Compound, Symmetry, Functional, Remark, Result
Cr2 Ru1 S5, P-1, r2SCAN+rVV10, -, unit-cell volume (16 atoms) 262.6 Å³; volume per atom 16.41 Å³
Ag2 Hf1 Se1 Te2, Cmc21, DFT (r2SCAN), -, cell volume (24 atoms) 629.9 Å³
Hf1 Nb1 V4, F-43m, TM, -, volume of the conventional unit cell (Z = 4) 371.8 Å³
phosphorus oxynitride, C2, r2SCAN+rVV10, -, volume of the conventional unit cell 361.0 Å³; number of formula units Z 8
Ru4Co2PtNi, Amm2, hybrid DFT (HSE06), doubtful: the cell isn't fully relaxed, cell volume V 214.1 Å³; number of atoms in the cell 16
cobalt metastannate, R-3, DFT (r2SCAN), -, unit cell volume (hexagonal axes) 341.2 Å³; number of atoms in the cell 30
LaIr2PtIn4, P4/mmm, DFT (r2SCAN), -, unit cell volume (Z = 1) 176.7 Å³; volume per atom 22.09 Å³
Mo2 Nb1 Se2 Te4, P3m1, BEEF-vdW, -, cell volume V 237.5 Å³; number of atoms in the cell 9